DFT results

We ran DFT-PBEsol on YAl2GaN4 (P2/m) and found that its volume of the conventional unit cell is 81.14 Å³ and its number of atoms in the cell is 8. When NiCu2AuSn2 (I4mm) is calculated with PET-OMat-S (machine-learned potential), the volume of the conventional unit cell is 202.8 Å³ and the number of formula units Z is 2. We ran DFT-PBEsol on CrB-type vanadium monoboride and found that its volume of the conventional unit cell (8 atoms) is 71.35 Å³. When Sn$_{3}$Ge$_{3}$P$_{5}$N$_{3}$ (P$\bar{6}$) is calculated with DFT-PBEsol, the volume of the conventional unit cell (Z = 1) is 274.0 Å³. When CuGdLiI$_{5}$ (I$\bar{4}$) is calculated with DFT-r2SCAN, the volume of the conventional unit cell (16 atoms) is 580.5 Å³ and the volume per atom is 36.28 Å³. We ran DFT-PBEsol on Ni$_{2}$Zr (I4/mmm) and found that its volume of the conventional unit cell (Z = 2) is 83.59 Å³. When palladium ditelluride (Pnnm) is calculated with r2SCAN+SOC, the volume of the conventional unit cell is 155.6 Å³ and the number of atoms in the cell is 6. When Rb2CdTiO4 (I-4) is calculated with DFT (LDA), the volume of the conventional unit cell (Z = 2) is 280.1 Å³. We ran DFT-PBEsol on YNbSi (P4/nmm) and found that its volume of the conventional unit cell is 121.0 Å³ and its number of formula units Z is 2. When GeSi$_{4}$C$_{5}$ (P3m1) is calculated with PET-MAD-S 1.6 (machine-learned potential), the volume of the conventional unit cell is 106.7 Å³ and the number of formula units Z is 1. We ran DFT-HSE06 on AlW$_{2}$ (I4/mcm) and found that its volume of the conventional unit cell (12 atoms) is 181.8 Å³. When TaSrH$_{7}$ (P2$_{1}$/m) is calculated with DFT-HSE06, the volume of the conventional unit cell is 178.2 Å³ and the number of formula units Z is 2. When zinc(II) selenide is calculated with DFT-PBEsol, the volume of the conventional unit cell (8 atoms) is 178.5 Å³. We ran DFT-r2SCAN on PdZr$_{2}$As$_{2}$ (P6$_{3}$/mmc) and found that its volume of the conventional unit cell is 188.9 Å³, its number of formula units Z is 2 and its volume per atom is 18.89 Å³. We ran DFT-r2SCAN on ordered Ba$_{0.25}$Ca$_{0.75}$Pb$_{2}$ (R32) and found that its volume of the conventional unit cell (hexagonal axes) is 1335 Å³ and its number of atoms in the cell is 36. We ran HSEsol on In$_{15}$BeAs$_{15}$Se (Cm) and found that its volume of the conventional unit cell is 1723 Å³, its number of formula units Z is 2 and its volume per atom is 26.92 Å³.